## Ca3AlSb3 (Pnma)
DFT-HSE06 results
theoretical E<sub>g</sub> (direct): 0.81 eV
bandgap calculated with spin–orbit coupling (SOC): 0.60 eV
ρ<sub>calc</sub>: 4.09 g/cc
E<sub>compound</sub> − E<sub>competing</sub> phases: -16 meV atom⁻¹
experiment: band gap = 0.65 eV, density = 4.14 g/cm³ (theoretical density from unit cell)

## HgO (P3221)
HSE06+D3 results
theoretical E<sub>g</sub> (direct): 2.86 eV
ρ<sub>calc</sub>: 11.02 g/cc
E<sub>compound</sub> − E<sub>competing</sub> phases: -269 meV atom⁻¹
experiment: density = 11.14 g/cm³ (trigonal)

## trigonal CuRhF<sub>6</sub> (P-31c)
DFT-HSE06 results
theoretical E<sub>g</sub> (direct): 1.12 eV

## cubic ZrTe<sub>3</sub>O<sub>8</sub> (Ia-3)
HSE06, corrected for spin-orbit coupling results
theoretical E<sub>g</sub> (direct): 5.00 eV